At the r2SCAN level, In4Pt2Sc5 (space group Pbam) (remark: the magnetic order is undecided) shows a largest atomic moment of 0.21 μB, a magnetisation of 0.02 T and a size of the spin polarisation at Fermi level of 6 %.

At the r2SCAN+U level, V4O5H (space group Cm) shows a largest atomic moment of 2.05 μB, a magnetisation of 0.03 T, a size of the spin polarisation at Fermi level of 7 % and a lead of parallel spins over the best other order of -211 meV per magnetic atom.

According to r2SCAN, MnTmGe (space group Pnma) (remark: 4f moments left out) has a largest atomic moment of 3.80 μB, a magnetisation of 0.00 T, a size of the spin polarisation at Fermi level of 0.0 % and a lead of parallel spins over the best other order of -78 meV per magnetic atom.

According to r2SCAN, NiLaBaO4 (space group I4mm) (remark: the magnetic order is undecided) has a largest atomic moment of 1.02 μB, a magnetisation of 0.00 T, a size of the spin polarisation at Fermi level of 0.0 % and a lead of parallel spins over the best other order of -2 meV per magnetic atom.